Computed values

AsP5 (space group Cm) was studied in r²SCAN+rVV10, where its elastic constant C$_{11}$ equals 42.2 GPa, its elastic constant C$_{12}$ equals 8.2 GPa, its elastic constant C$_{13}$ equals 2.9 GPa, its elastic constant C$_{22}$ equals 182 GPa, its elastic constant C$_{23}$ equals 34.2 GPa and its elastic constant C$_{33}$ equals 54.8 GPa. Within r²SCAN+rVV10, C10H12Nd2O14 (space group P-1) is found to have an elastic constant C$_{44}$ of 18.4 GPa, an elastic constant C$_{55}$ of 16.3 GPa, an elastic constant C$_{66}$ of 15.3 GPa, an elastic constant C$_{14}$ of 10.2 GPa, an elastic constant C$_{15}$ of 10.4 GPa and an elastic constant C$_{16}$ of 7.7 GPa. Ag$_{2}$NiO$_{3}$ (space group P$\bar{3}$m1, trigonal) was studied in r²SCAN+U, where its elastic constant C$_{11}$ equals 213 GPa, its elastic constant C$_{12}$ equals 115 GPa, its elastic constant C$_{13}$ equals 140 GPa, its elastic constant C$_{33}$ equals 224 GPa, its elastic constant C$_{44}$ equals 10.7 GPa and its elastic constant C$_{14}$ equals 7.6 GPa. AlSeCl7 (space group P1) was studied in r²SCAN+rVV10, where its elastic constant C$_{45}$ equals 0.0 GPa, its elastic constant C$_{46}$ equals -0.3 GPa and its elastic constant C$_{56}$ equals 0.0 GPa. Within r²SCAN, Gd4Ga2O9 (space group P21/c) is found to have an elastic constant C$_{44}$ of 60.5 GPa, an elastic constant C$_{55}$ of 59.0 GPa, an elastic constant C$_{66}$ of 65.0 GPa, an elastic constant C$_{15}$ of 9.3 GPa, an elastic constant C$_{25}$ of -0.2 GPa and an elastic constant C$_{35}$ of 6.2 GPa. Within r²SCAN, LiH$_{3}$As$_{2}$O$_{7}$ (space group C2/m, monoclinic) is found to have an elastic constant C$_{44}$ of 33.9 GPa, an elastic constant C$_{55}$ of 38.0 GPa, an elastic constant C$_{66}$ of 20.0 GPa, an elastic constant C$_{15}$ of -3.3 GPa, an elastic constant C$_{25}$ of 3.5 GPa and an elastic constant C$_{35}$ of 6.6 GPa. Within r²SCAN, Li4TiO4 (space group Cmcm) is found to have an elastic constant C$_{11}$ of 166 GPa, an elastic constant C$_{12}$ of 41.7 GPa, an elastic constant C$_{13}$ of 57.0 GPa, an elastic constant C$_{22}$ of 139 GPa, an elastic constant C$_{23}$ of 57.2 GPa and an elastic constant C$_{33}$ of 167 GPa. Within r²SCAN+rVV10, Sr$_{3}$ScAs$_{3}$ (space group Pnma, orthorhombic) is found to have an elastic constant C$_{44}$ of 32.6 GPa, an elastic constant C$_{55}$ of 27.7 GPa and an elastic constant C$_{66}$ of 23.4 GPa. Y$_{2}$ScZn (space group Imm2, orthorhombic) was studied in r²SCAN, where its elastic constant C$_{44}$ equals 28.5 GPa, its elastic constant C$_{55}$ equals 38.8 GPa and its elastic constant C$_{66}$ equals 39.9 GPa. BaPdMoO$_{6}$ (space group P312, trigonal) was studied in r²SCAN, where its elastic constant C$_{11}$ equals 184 GPa, its elastic constant C$_{12}$ equals 99.5 GPa, its elastic constant C$_{13}$ equals 60.6 GPa, its elastic constant C$_{33}$ equals 103 GPa, its elastic constant C$_{44}$ equals 32.9 GPa and its elastic constant C$_{15}$ equals 14.4 GPa. TmNiGe (space group Pnma, orthorhombic) was studied in r²SCAN, where its elastic constant C$_{11}$ equals 196 GPa, its elastic constant C$_{12}$ equals 57.6 GPa, its elastic constant C$_{13}$ equals 72.7 GPa, its elastic constant C$_{22}$ equals 231 GPa, its elastic constant C$_{23}$ equals 107 GPa and its elastic constant C$_{33}$ equals 201 GPa. Within r²SCAN, ZrWMo (space group Imma, orthorhombic) is found to have an elastic constant C$_{11}$ of 307 GPa, an elastic constant C$_{12}$ of 148 GPa, an elastic constant C$_{13}$ of 165 GPa, an elastic constant C$_{22}$ of 326 GPa, an elastic constant C$_{23}$ of 166 GPa and an elastic constant C$_{33}$ of 298 GPa. Within r²SCAN+U, Mn$_{5}$Sb(PO$_{4}$)$_{6}$ (space group P1, triclinic) is found to have an elastic constant C$_{11}$ of 201 GPa, an elastic constant C$_{12}$ of 113 GPa, an elastic constant C$_{13}$ of 97.5 GPa, an elastic constant C$_{22}$ of 200 GPa, an elastic constant C$_{23}$ of 94.3 GPa and an elastic constant C$_{33}$ of 190 GPa. Within r²SCAN, Ca$_{8}$Al$_{3}$ (space group P$\bar{1}$, triclinic) is found to have an elastic constant C$_{11}$ of 52.6 GPa, an elastic constant C$_{12}$ of 17.4 GPa, an elastic constant C$_{13}$ of 14.8 GPa, an elastic constant C$_{22}$ of 51.5 GPa, an elastic constant C$_{23}$ of 12.5 GPa and an elastic constant C$_{33}$ of 57.4 GPa. Within r²SCAN, Sr2HoRuO6 (space group P21/c) is found to have an elastic constant C$_{11}$ of 239 GPa, an elastic constant C$_{12}$ of 132 GPa, an elastic constant C$_{13}$ of 95.7 GPa, an elastic constant C$_{22}$ of 241 GPa, an elastic constant C$_{23}$ of 80.7 GPa and an elastic constant C$_{33}$ of 288 GPa. Within r²SCAN, Ba$_{2}$B$_{2}$O$_{5}$ (space group P$\bar{1}$, triclinic) is found to have an elastic constant C$_{44}$ of 25.4 GPa, an elastic constant C$_{55}$ of 31.0 GPa, an elastic constant C$_{66}$ of 28.0 GPa, an elastic constant C$_{14}$ of 1.5 GPa, an elastic constant C$_{15}$ of 2.2 GPa and an elastic constant C$_{16}$ of 10.3 GPa. Y$_{6}$P$_{5}$Se (space group C2/m, monoclinic) was studied in r²SCAN, where its elastic constant C$_{46}$ equals 18.9 GPa. Within r²SCAN, Ni$_{4}$Zn$_{3}$Ga$_{2}$ (space group C2/m, monoclinic) is found to have an elastic constant C$_{46}$ of -22.5 GPa. Within r²SCAN+U+rVV10, (NH$_{4}$)$_{2}$Mn$_{3}$(P$_{2}$O$_{7}$)$_{2}$·2H$_{2}$O (space group P2$_{1}$/c, monoclinic) is found to have an elastic constant C$_{46}$ of -7.2 GPa. Within r²SCAN+U, KFe$_{3}$(SO$_{4}$)$_{2}$(OH)$_{6}$ (space group R$\bar{3}$m, rhombohedral) is found to have an elastic constant C$_{11}$ of 143 GPa, an elastic constant C$_{12}$ of 40.5 GPa, an elastic constant C$_{13}$ of 24.6 GPa, an elastic constant C$_{33}$ of 62.3 GPa, an elastic constant C$_{44}$ of 34.4 GPa and an elastic constant C$_{14}$ of 0.3 GPa. MgZn2-type KAu$_{2}$ was studied in r²SCAN, where its elastic constant C$_{11}$ equals 108 GPa, its elastic constant C$_{12}$ equals 49.2 GPa, its elastic constant C$_{13}$ equals 42.3 GPa, its elastic constant C$_{33}$ equals 84.3 GPa and its elastic constant C$_{44}$ equals 20.8 GPa. Ta$_{2}$CrRu$_{5}$B$_{2}$ (space group P4/mbm, tetragonal) was studied in r²SCAN, where its elastic constant C$_{11}$ equals 495 GPa, its elastic constant C$_{12}$ equals 205 GPa, its elastic constant C$_{13}$ equals 176 GPa, its elastic constant C$_{33}$ equals 466 GPa, its elastic constant C$_{44}$ equals 164 GPa and its elastic constant C$_{66}$ equals 166 GPa. C$_{14}$H$_{18}$N$_{4}$O$_{2}$S$_{2}$Si (space group C2, monoclinic) was studied in r²SCAN+rVV10, where its elastic constant C$_{11}$ equals 21.5 GPa, its elastic constant C$_{12}$ equals 8.1 GPa, its elastic constant C$_{13}$ equals 12.7 GPa, its elastic constant C$_{22}$ equals 24.9 GPa, its elastic constant C$_{23}$ equals 2.5 GPa and its elastic constant C$_{33}$ equals 14.5 GPa. MgMn5O8 (space group I-4m2) was studied in r²SCAN+U, where its elastic constant C$_{11}$ equals 287 GPa, its elastic constant C$_{12}$ equals 79.0 GPa, its elastic constant C$_{13}$ equals 104 GPa, its elastic constant C$_{33}$ equals 170 GPa, its elastic constant C$_{44}$ equals 60.9 GPa and its elastic constant C$_{66}$ equals 27.3 GPa.